When the point defect He$_{i}$ in Ba$_{3}$O$_{9}$Sc$_{4}$ in R$\bar{3}$ is calculated with r²SCAN, the binding energy of a single interstitial He atom is -1.08 eV, the change in cell volume induced by one extra helium atom is 4.7 Å3 and the M$_{tot}$(host cell + one He atom) − M$_{tot}$(host cell) is 0.00 Bohr magnetons.
When the point defect He$_{i}$ in Ge$_{2}$Hf in Amm2 is calculated with r²SCAN, the binding energy of a single interstitial He atom is -2.26 eV, the change in cell volume induced by one extra helium atom is 6.3 Å3 and the M$_{tot}$(host cell + one He atom) − M$_{tot}$(host cell) is 0.00 Bohr magnetons.